{"formula": "tetragonal FeMn2Si", "sg": "P4/mmm", "case": "keeping the Mn2FeZn lattice", "xc": "PBEsol+SOC", "magnetization M [μB per atom]": 1.2}
{"formula": "tongbaite (Cr3C2)", "xc": "r2SCANh", "Cr spin moment [μ_B]": 2.22, "C spin moment [μ_B]": 0.17}
{"formula": "monoclinic RuCa2SbO6", "sg": "P21/c", "case": "at T = 600 K", "xc": "r2SCAN", "median free path of the heat carriers [nm]": 16, "median group velocity v_g of the heat carriers [km s⁻¹]": 3.5, "median τ_ph (heat carriers) [ps]": 3.6}
{"formula": "BaSrCdAs2", "sg": "Cmc21", "xc": "r2SCAN+rVV10", "energy above hull (E_hull) [meV atom⁻¹]": 0.0, "cohesive energy (E_coh) [eV/atom]": 3.51, "ρ [g/cm³]": 5.38}
{"formula": "InGaAs2", "sg": "P3m1", "xc": "PBEsol0", "computed direct band gap [eV]": 1.073, "observed": "Ga0.5In0.5As (alloy, F-43m): band gap 0.72 eV (polycrystal, 300 K, direct, n = 5e16 to 2.5e18 cm-3, photoconductivity)"}
{"formula": "Sr3Co2O5Br2", "sg": "Imm2", "case": "element: Co", "xc": "r2SCAN+U+V", "mean Hubbard parameter U from r2SCAN linear-response calculations [eV]": 6.49, "r2SCAN linear-response inter-site V averaged over the ligands [eV]": 1.11}
{"formula": "BaAg(CO3)2", "sg": "C2/c", "xc": "r2SCAN", "lattice vibrational free energy at 50 K [meV atom⁻¹]": 92, "lattice vibrational free energy at 100 K [meV atom⁻¹]": 90, "lattice vibrational free energy at 200 K [meV atom⁻¹]": 77, "lattice vibrational free energy at 298 K [meV atom⁻¹]": 58, "lattice vibrational free energy at 600 K [meV atom⁻¹]": -34, "lattice vibrational free energy at 1000 K [meV atom⁻¹]": -205}
{"formula": "tetragonal Al8Cu4Y", "sg": "I4/mmm", "xc": "r2SCAN", "remark": "without LO-TO splitting", "ω_max(Γ) [1/cm]": 388}